First-principles data

According to r²SCAN+rVV10, Ca2Bi3 in Pnna, #52 has a resistivity times mean free path along worst axis of 82.5 ×10⁻¹⁶ Ω m².

According to r²SCAN, ZrTiPd2Cu2In2 in P-4m2, #115 has a resistivity times mean free path along worst axis of 19.4 ×10⁻¹⁶ Ω m².

According to r²SCAN, AcAg2 in P6/mmm, #191 has a resistivity times mean free path along worst axis of 22.1 ×10⁻¹⁶ Ω m².

At the r²SCAN level, NiAl in C2/m, #12 shows a resistivity times mean free path along worst axis of 17.3 ×10⁻¹⁶ Ω m².

According to r²SCAN, Ba4Al3Si5 in P-6m2, #187 has a resistivity times mean free path along worst axis of 87.0 ×10⁻¹⁶ Ω m².

At the r²SCAN level, Sn3Ge in P-4m2 shows a resistivity times mean free path along worst axis of 334 ×10⁻¹⁶ Ω m².

At the r²SCAN level, ScZr2Al6 in P6/mmm shows a resistivity times mean free path along worst axis of 38.8 ×10⁻¹⁶ Ω m².

At the r²SCAN level, SrRh2B2N in I4/mmm, #139 shows a resistivity times mean free path along worst axis of 67.8 ×10⁻¹⁶ Ω m².

At the r²SCAN level, La2NiAg3 in Pmm2, #25 shows a resistivity times mean free path along worst axis of 18.5 ×10⁻¹⁶ Ω m².

According to r²SCAN, W3Rh3Pt2 in Pmmm, #47 has a resistivity times mean free path along worst axis of 18.7 ×10⁻¹⁶ Ω m².